## barium bromate (Ba(BrO3)2) [Fdd2]
DFT (r2SCAN) results
vibrational free energy F_vib at T = 50 K: 59 meV/atom
vibrational free energy F_vib at T = 100 K: 55 meV/atom
vibrational free energy F_vib at T = 200 K: 36 meV/atom
vibrational free energy F_vib at T = 298 K: 10 meV/atom
vibrational free energy F_vib at T = 600 K: -107 meV/atom
vibrational free energy F_vib at T = 1000 K: -318 meV/atom

## spinel cadmium dichromium tetraoxide
r2SCAN0 results
spin contribution to the Cr magnetic moment: 2.51 μ_B